Simulation summary

| Compound | Space group | Method | Result |
|---|---|---|---|
| Fe3MnTi4 | P4/mmm | r2SCAN + spin-orbit coupling | magnetic anisotropy constant K -0.082 MJ/m³; E_MCA -0.053 meV per magnetic atom |
| NbVSe4 | P-6m2 | r2SCAN + spin-orbit coupling | magnetic anisotropy constant K -2.10 MJ/m³; E_MCA -0.85 meV per magnetic atom; spin magnetization μ₀M 0.17 T |
| IrNi2Cr | Pmm2 | r2SCAN + spin-orbit coupling | magnetic anisotropy constant K 6.67 MJ/m³; E_MCA 2.0 meV per magnetic atom |
| AgPd9Mn2 | P4/mmm | r2SCAN + spin-orbit coupling | magnetic anisotropy constant K -0.38 MJ/m³; E_MCA -0.22 meV per magnetic atom |